Simulation summary

DFT (PBEsol) gives BiGaO₄ [Cmmm] a cell volume V of 142.5 Å³, a number of formula units Z of 2 and a volume per atom of 11.88 Å³.

DFT (PBEsol) predicts that ZnAuMg₆ [I4/mmm] has a cell volume V (16 atoms) of 318.4 Å³.

SG4 gives Ag₂Se₂S [C2/m] a cell volume V (20 atoms) of 447.9 Å³.

DFT (PBEsol) predicts that WIn₃Al₃O₁₂ [R3] has a cell volume V (hexagonal axes) of 624.3 Å³ and a number of atoms in the cell of 57.

r²SCAN+D3(BJ)-ATM predicts that Ga2SbAs [Cm] has a cell volume V (16 atoms) of 406.5 Å³ and a volume per atom of 25.40 Å³.

r2SCAN meta-GGA predicts that Ni₄Hf₃As₄ [I4̄2m] has a cell volume V of 377.1 Å³ and a number of formula units Z of 2.

GFN1-xTB (tight binding) gives rock salt lead telluride a cell volume V (8 atoms) of 241.3 Å³.

r²SCAN+U gives ZnCrF6 [R-3] a cell volume V (hexagonal axes) of 286.3 Å³ and a number of formula units Z of 3.

r2SCAN meta-GGA gives AgPt₆Sb [Fm3̄m] a cell volume V of 513.9 Å³, a number of formula units Z of 4 and a volume per atom of 16.06 Å³.

r²SCAN+rVV10 gives Zr5TiMo12O47Se [Cm] a cell volume V (Z = 2) of 2062 Å³.

DFT (PBEsol) gives Co₂NCl [P3m1] a cell volume V (Z = 1) of 49.07 Å³.

r²SCAN+rVV10 predicts that K₂TeI₂Cl₄ [I4/m] has a cell volume V of 592.4 Å³ and a number of formula units Z of 2.